Calculated properties

NbCo4Ag (F-43m) by r²SCAN (remark: doubtful) -> frequency of the lowest Γ-point optical mode (negative values denote imaginary frequencies) -117.3 cm^-1
hexagonal YSc5Ga3 (P63/mcm) by r²SCAN -> number of electrons in occupied 4d states per Y atom 2.2, centre of gravity of the occupied Y 4d states with respect to the Fermi energy -1.69 eV, number of electrons in occupied 3d states per Sc atom 1.8, centre of gravity of the occupied Sc 3d states with respect to the Fermi energy -1.33 eV, number of electrons in occupied 4s states per Ga atom 1.2, centre of gravity of the occupied Ga 4s states with respect to the Fermi energy -6.41 eV
barytocalcite BaCa(CO3)2, vacant oxygen site, site 4f at 0.35 0.54 0.11 by HSE06 (remark: further charges may be stable) -> (0/2+) CTL above the VBM 2.50 eV, (0/2+) CTL below the CBM 4.22 eV, (-/0) CTL above the VBM 5.62 eV, (-/0) CTL below the CBM 1.11 eV, (2-/-) CTL above the VBM 6.33 eV, (2-/-) CTL below the CBM 0.39 eV
GaSiS3 (P-31m) by HSE06 -> theoretical minimum direct band gap 2.65 eV, theoretical SOC-corrected band gap 2.22 eV
orthorhombic Rb2AgI3 (Pnma) by HSE06 -> ε_inf 3.29, refractive index (RI) 1.81, birefringence 0.033, R (below Eg) 0.084, αe 25.3 Å³ per formula unit
Ag2PSe3 (P212121), I on Se's site, site 4a at 0.21 0.88 0.74 by r²SCAN with HSE06 band edges -> (0/+) CTL above the VBM 0.75 eV, (0/+) CTL below the CBM 1.12 eV, (-/0) CTL above the VBM 0.99 eV, (-/0) CTL below the CBM 0.88 eV
orthorhombic Ca4Ga3Al (Pmm2) by r²SCAN -> density of states at the Fermi energy 0.45 per eV per atom
cubic TiNbFeCo (F-43m) by r²SCAN -> spontaneous magnetization 0.40 T, spin polarisation at the Fermi level 61 %